Nb5Cu (P4/mmm) by r²SCAN → PDOS(EF) of niobium 4d orbitals per eV per atom of Nb 0.99, PDOS(EF) of copper 3d orbitals per eV per atom of Cu 0.20
Pd9PtAl2 (P4/mmm) by r²SCAN → PDOS(EF) of palladium 4d orbitals per eV per atom of Pd 0.87, PDOS(EF) of platinum 5d orbitals per eV per atom of Pt 0.90, PDOS(EF) of aluminum 3p orbitals per eV per atom of Al 0.10
tetragonal Zn2PdTi3 (P4mm) by r²SCAN → PDOS(EF) of titanium 3d orbitals per eV per atom of Ti 0.82, PDOS(EF) of palladium 4d orbitals per eV per atom of Pd 0.13, PDOS(EF) of zinc 3d orbitals per eV per atom of Zn 0.011
rhombohedral InMg3Ca4 (R-3m) by r²SCAN → PDOS(EF) of calcium 3d orbitals per eV per atom of Ca 0.70, PDOS(EF) of indium 5s orbitals per eV per atom of In 0.013, PDOS(EF) of indium 5p orbitals per eV per atom of In 0.57
cubic AuCo2S4 (Fd-3m) by r²SCAN → PDOS(EF) of cobalt 3d orbitals per eV per atom of Co 0.52, PDOS(EF) of gold 5d orbitals per eV per atom of Au 0.37, PDOS(EF) of sulfur 3p orbitals per eV per atom of S 0.42
cubic yttrium dodecaboride (Fm-3m) by r²SCAN → PDOS(EF) of yttrium 4d orbitals per eV per atom of Y 0.22, PDOS(EF) of boron 2p orbitals per eV per atom of B 0.059
hexagonal Ni2SbSe2 (P63/mmc) by r²SCAN+rVV10 → PDOS(EF) of nickel 3d orbitals per eV per atom of Ni 0.39, PDOS(EF) of antimony 5s orbitals per eV per atom of Sb 0.017, PDOS(EF) of antimony 5p orbitals per eV per atom of Sb 0.14, PDOS(EF) of selenium 4p orbitals per eV per atom of Se 0.48
tetragonal Al2Au2Zr (P4/nmm) by r²SCAN → PDOS(EF) of zirconium 4d orbitals per eV per atom of Zr 1.04, PDOS(EF) of gold 5d orbitals per eV per atom of Au 0.083, PDOS(EF) of aluminum 3p orbitals per eV per atom of Al 0.21
orthorhombic Ga2IrRhY2 (Pmc21) by r²SCAN → PDOS(EF) of yttrium 4d orbitals per eV per atom of Y 0.72, PDOS(EF) of rhodium 4d orbitals per eV per atom of Rh 0.41, PDOS(EF) of iridium 5d orbitals per eV per atom of Ir 0.41, PDOS(EF) of gallium 4s orbitals per eV per atom of Ga 0.024, PDOS(EF) of gallium 4p orbitals per eV per atom of Ga 0.68
orthorhombic V2Ti2GaS8 (Imm2) by r²SCAN → PDOS(EF) of gallium 4s orbitals per eV per atom of Ga 0.004, PDOS(EF) of gallium 4p orbitals per eV per atom of Ga 0.003, PDOS(EF) of titanium 3d orbitals per eV per atom of Ti 0.10, PDOS(EF) of vanadium 3d orbitals per eV per atom of V 0.17, PDOS(EF) of sulfur 3p orbitals per eV per atom of S 0.015
tetragonal ordered ZrIn0.8Al0.2 (P4/mmm) by r²SCAN → PDOS(EF) of zirconium 4d orbitals per eV per atom of Zr 0.90, PDOS(EF) of indium 5s orbitals per eV per atom of In 0.023, PDOS(EF) of indium 5p orbitals per eV per atom of In 0.17, PDOS(EF) of aluminum 3p orbitals per eV per atom of Al 0.19
tetragonal Ga3AgLa (I4mm) by r²SCAN → PDOS(EF) of lanthanum 5d orbitals per eV per atom of La 0.50, PDOS(EF) of lanthanum 4f orbitals per eV per atom of La 0.084, PDOS(EF) of silver 4d orbitals per eV per atom of Ag 0.053, PDOS(EF) of gallium 4s orbitals per eV per atom of Ga 0.051, PDOS(EF) of gallium 4p orbitals per eV per atom of Ga 0.23